Crystal, Symmetry, Case, Functional, Phonon frequency at which cumulative κ_lat reaches 50% of the total [cm^-1], Phonon frequency at which cumulative κ_lat reaches 90% of the total [cm^-1]
MgHfO3, R3c, at 300 K, DFT (r2SCAN), 68, 126
SrMn₂(PO₄)₂, R3̄, at 300 K, r2SCAN+U, 89, 451
SnSiS₃, P2₁/c, at 300 K, r2SCAN+rVV10, 29, 389
Zn₂FeRh₃O₈, R3̄m, at 600 K, r2SCAN+U, 69, 190
Zr(AsO₄)F, C2/m, at 300 K, DFT (r2SCAN), 69, 249
BaPr₂CuO₅, P4/mbm, at 300 K, DFT (r2SCAN), 61, 252
TiSn₃O₈, Immm, at 300 K, DFT (r2SCAN), 90, 216